When Al4CuCo3 [No. 123] is calculated with r2SCAN, the E_hull is 5 meV/atom, the atomisation energy per atom is 4.52 eV/atom, the N(EF) is 0.23 per eV per atom, the band-structure Sommerfeld coefficient γ_band is 4.40 mJ/(mol K²) and the density ρ is 6.14 g/cc.

We ran r2SCAN on InYAuAg [F-43m] and found that its lowest ω_opt(Γ) (< 0 if imaginary) is 76.74 cm-1, its directionally averaged linear coefficient of thermal expansion (CTE) at 300 K is 16.98 ppm/K, its heat-capacity-weighted average of the mode Grüneisen parameters at 300 K is 2.454, its constant-pressure heat capacity (Cp) at 300 K is 102.32 J/(mol K) and its S(298.15 K) is 191.52 J/(mol K).

In the lab, CaSi2 (R-3m) shows a density of 2.5 g/cm³ (C12). We ran r2SCAN on 6R-CaSi2 [R-3m] and found that its E_hull is 0.0 meV/atom, its atomisation energy per atom is 4.24 eV/atom, its N(EF) is 0.15 per eV per atom, its band-structure Sommerfeld coefficient γ_band is 1.05 mJ/(mol K²) and its density ρ is 2.44 g/cc.

When RhU2Si3 [No. 191] is calculated with r2SCAN, the E_hull is 0.0 meV/atom, the atomisation energy per atom is 5.75 eV/atom, the N(EF) is 0.91 per eV per atom, the band-structure Sommerfeld coefficient γ_band is 12.84 mJ/(mol K²), the density ρ is 9.47 g/cc and the DFT+SOC formation energy is -0.698 eV/atom.